{"formula": "CaGa2As2", "sg": "P63/mmc", "case": "Ga vacancy, in the growth that favours it most", "xc": "r2SCAN with HSE06 band edges", "remark": "further charges may be stable", "defect formation energy with EF halfway between the VBM and CBM [eV]": 0.79}
{"formula": "CaMgGe2O6", "sg": "C2/c", "case": "N-on-O substitution (N_O), 8f site at (0.14, 0.03, 0.01), most favorable growth conditions for the defect", "xc": "r2SCAN with HSE06 band edges", "defect formation energy with EF halfway between the VBM and CBM [eV]": 2.30}
{"formula": "CaGa2S4", "sg": "Fddd", "case": "Ga self-interstitial (Ga_i), in the growth regime where the defect forms most readily", "xc": "r2SCAN with HSE06 band edges", "defect formation energy with EF halfway between the VBM and CBM [eV]": 1.57}
{"formula": "Rb2Li2SiO4", "sg": "P-1", "case": "O self-interstitial (O_i), in the growth regime where the defect forms most readily", "xc": "r2SCAN with HSE06 band edges", "defect formation energy with EF halfway between the VBM and CBM [eV]": 2.11}
{"formula": "FeSe2", "sg": "Pa-3", "case": "As on Se's site, in the growth that favours it most", "xc": "r2SCAN with HSE06 band edges", "defect formation energy with EF halfway between the VBM and CBM [eV]": 0.83}
{"formula": "β-SrCN2", "case": "Ba-on-Sr substitution (Ba_Sr), in the growth regime where the defect forms most readily", "xc": "r2SCAN with HSE06 band edges", "defect formation energy with EF halfway between the VBM and CBM [eV]": 0.29}
{"formula": "Ge7Si25", "sg": "P1", "case": "Sb-on-Ge substitution (Sb_Ge), 1a position (1.0, 0.99, 0.25), optimal growth conditions for forming this defect", "xc": "r2SCAN with HSE06 band edges", "defect formation energy with EF halfway between the VBM and CBM [eV]": 0.70}
{"formula": "Lu5GaS9", "sg": "P-1", "case": "Er-on-Lu substitution (Er_Lu), 2i site, fractional coordinates 0.25, 0.49, 0.01, growth regime where this defect forms most readily", "xc": "r2SCAN with HSE06 band edges", "defect formation energy with EF halfway between the VBM and CBM [eV]": 0.03}
{"formula": "Cu2BeSnS4", "sg": "I-42m", "case": "S-site vacancy (V_S), in the growth regime where the defect forms most readily", "xc": "r2SCAN with HSE06 band edges", "defect formation energy with EF halfway between the VBM and CBM [eV]": 1.10}
{"formula": "2H-MoTe2", "case": "Re-on-Mo substitution (Re_Mo), in the growth regime where the defect forms most readily", "xc": "r2SCAN+rVV10 with HSE06 band edges", "defect formation energy with EF halfway between the VBM and CBM [eV]": 0.78}
{"formula": "HfS2", "sg": "Fd-3m", "case": "N on S's site, in the growth that favours it most", "xc": "r2SCAN with HSE06 band edges", "defect formation energy with EF halfway between the VBM and CBM [eV]": 1.40}
{"formula": "K4B10O15(OH)4", "sg": "C2/c", "case": "Ba-on-K substitution (Ba_K), 8f site at (0.06, 0.13, 0.43), most favorable growth conditions for the defect", "xc": "r2SCAN with HSE06 band edges", "defect formation energy with EF halfway between the VBM and CBM [eV]": 0.67}
{"formula": "NaPbB5O9", "sg": "P21/c", "case": "Pb on Na's site, in the growth that favours it most", "xc": "r2SCAN with HSE06 band edges", "remark": "further charges may be stable", "defect formation energy with EF halfway between the VBM and CBM [eV]": 0.38}
{"formula": "beta-RbNdMo2O8", "case": "F-on-O substitution (F_O), Wyckoff position 8d at (0.23, 0.41, 0.68), chemical potential limit that minimizes the defect formation energy", "xc": "r2SCAN with HSE06 band edges", "defect formation energy with EF halfway between the VBM and CBM [eV]": 0.10}
{"formula": "Cu3In2GaSe6", "sg": "C2", "case": "Ga-site vacancy (V_Ga), in the growth regime where the defect forms most readily", "xc": "r2SCAN with HSE06 band edges", "defect formation energy with EF halfway between the VBM and CBM [eV]": 1.94}
{"formula": "fergusonite HoTaO4", "sg": "C2/c", "case": "interstitial H atom (H_i), in the growth regime where the defect forms most readily", "xc": "r2SCAN with HSE06 band edges", "defect formation energy with EF halfway between the VBM and CBM [eV]": 0.94}
{"formula": "antiperovskite Na3OCl", "case": "antisite Cl on the O sublattice (Cl_O), in the growth regime where the defect forms most readily", "xc": "r2SCAN with HSE06 band edges", "defect formation energy with EF halfway between the VBM and CBM [eV]": 0.53}
{"formula": "T2-MgAl2C2", "sg": "P-3m1", "case": "C on Al's site, in the growth that favours it most", "xc": "r2SCAN with HSE06 band edges", "defect formation energy with EF halfway between the VBM and CBM [eV]": 3.95}
{"formula": "ordered Mg0.75Cd0.125Zn0.125O", "sg": "P4/mmm", "case": "Cd-site vacancy (V_Cd), in the growth regime where the defect forms most readily", "xc": "r2SCAN with HSE06 band edges", "remark": "further charges may be stable", "defect formation energy with EF halfway between the VBM and CBM [eV]": -0.74}
{"formula": "3R-MoS2", "sg": "R3m", "case": "S-site vacancy (V_S), 3a position (0, 0, 0.42), optimal growth conditions for forming this defect", "xc": "r2SCAN+rVV10 with HSE06 band edges", "defect formation energy with EF halfway between the VBM and CBM [eV]": 1.64}
{"formula": "low cordierite Mg2Al4Si5O18", "case": "O-site vacancy (V_O), 16m site (0.08, 0.06, 0.15), most favorable growth conditions for the defect", "xc": "r2SCAN with HSE06 band edges", "defect formation energy with EF halfway between the VBM and CBM [eV]": 1.76}
{"formula": "Rb2Te3", "sg": "Pnma", "case": "interstitial H atom (H_i), in the growth regime where the defect forms most readily", "xc": "r2SCAN+rVV10 with HSE06 band edges", "defect formation energy with EF halfway between the VBM and CBM [eV]": 1.47}
{"formula": "Mg5CdO6", "sg": "C2/m", "case": "N-on-O substitution (N_O), 4i site, fractional coordinates 0.24, 0, 0.77, growth regime where this defect forms most readily", "xc": "r2SCAN with HSE06 band edges", "defect formation energy with EF halfway between the VBM and CBM [eV]": 3.66}
{"formula": "ordered Sc0.125Al0.875N", "sg": "Cm", "case": "antisite Al on the N sublattice (Al_N), Wyckoff position 4b at (0.03, 0.26, 0.18), most favourable chemical potential limit for the defect", "xc": "r2SCAN with HSE06 band edges", "remark": "further charges may be stable", "defect formation energy with EF halfway between the VBM and CBM [eV]": 5.22}